Ba2ZrSnO6 (space group Fm-3m, #225), calculated at 600 K by r2SCAN -> frequency below which heat is carried (50%) 92 cm-1, frequency below which heat is carried (90%) 302 cm-1
WMo3Te2Se6 (space group P3m1, #156), calculated at 600 K by r²SCAN+rVV10 -> frequency below which heat is carried (50%) 65 cm-1, frequency below which heat is carried (90%) 118 cm-1
double perovskite Ba2ScSbO6, calculated at 600 K by r2SCAN -> frequency below which heat is carried (50%) 70 cm-1, frequency below which heat is carried (90%) 268 cm-1
CaLa2PdO6 (space group P21/c, #14), calculated at 600 K by r2SCAN -> frequency below which heat is carried (50%) 50 cm-1, frequency below which heat is carried (90%) 178 cm-1
MnV2TeO7 (space group P-1), at 600 K by r²SCAN+U -> frequency below which heat is carried (50%) 48 cm-1, frequency below which heat is carried (90%) 162 cm-1
Ba2NiFe10Sn2O22 (space group P-3m1, #164), calculated at 600 K by r²SCAN+U -> frequency below which heat is carried (50%) 60 cm-1, frequency below which heat is carried (90%) 228 cm-1
Ba2Ag(PO4)2 (space group C2/m, #12), calculated at 300 K by r2SCAN -> frequency below which heat is carried (50%) 44 cm-1, frequency below which heat is carried (90%) 118 cm-1
AmI2 (space group P21/c, #14), calculated at 300 K by r²SCAN+rVV10 -> frequency below which heat is carried (50%) 20 cm-1, frequency below which heat is carried (90%) 62 cm-1